## half-Heusler ThRhSb
DFT (PBEsol) results
cell volume: 293.0 Å³
number of formula units Z: 4

## tantalum telluride (Ta$_3$Te) in Pm$\bar{3}$n
SevenNet-l3i5 (machine-learned potential) results
cell volume: 147.0 Å³
number of atoms in the cell: 8

## lead mercury selenide (Pb$_3$HgSe$_4$) in P4/mmm
PET-OMat-S (machine-learned potential) results
cell volume: 230.0 Å³
number of formula units Z: 1

## lanthanum ruthenium rhodium germanide (La$_2$RuRhGe$_2$) in P$\bar{4}$m2
DFT (PBEsol) results
cell volume: 127.4 Å³
number of atoms in the cell: 6